DFT results

PET-OMat-S (machine-learned potential) run on Al2InSb2As [I-4m2] finished: unit-cell volume (Z = 2) = 356.6 Å³
r2SCAN+D3(BJ) run on SiPCl [P1] finished: unit-cell volume = 157.3 Å³, number of formula units Z = 2
PBE run on InAu2Zr2 [P4/mbm] finished: unit-cell volume (10 atoms) = 209.5 Å³
r²SCAN run on Pt6PdHf [P4/mmm] finished: unit-cell volume = 125.0 Å³, number of atoms in the cell = 8
r²SCAN run on ZnSc2Y [Immm] finished: unit-cell volume = 190.2 Å³, number of atoms in the cell = 8
r2SCAN+rVV10 run on Sc4O4SeS [P2/m] finished: unit-cell volume (Z = 1) = 138.1 Å³, volume per atom = 13.81 Å³
PET-MAD-S 1.6+D3(BJ) (machine-learned potential) run on ZnCd2S2Se [Imm2] finished: unit-cell volume = 287.5 Å³, number of formula units Z = 2
rVV10 run on CdGeBr4 [C2/m] finished: unit-cell volume = 356.3 Å³, number of atoms in the cell = 12